Calculated properties

Crystal & Symmetry & Theory & Result \\
\hline
ScTi2PdN & I4/mcm & SevenNet-0 (machine-learned potential) & volume of the unit cell (20 atoms) 295.3 Å³ \\
monoclinic Na$_{2}$SrCaMg$_{2}$Si$_{2}$N$_{6}$ & C2, no. 5 & DFT-HSE06 & volume of the unit cell 352.8 Å³; number of formula units Z 2 \\
tetragonal Ni$_{7}$GaAs$_{2}$ & I4/mmm, no. 139 & DFT-r2SCAN & volume of the unit cell (Z = 2) 246.8 Å³ \\
tetragonal Ba$_{8}$Ta$_{7}$ReO$_{16}$N$_{8}$ & P4mm, no. 99 & DFT-r2SCAN & volume of the unit cell 564.4 Å³; number of formula units Z 1 \\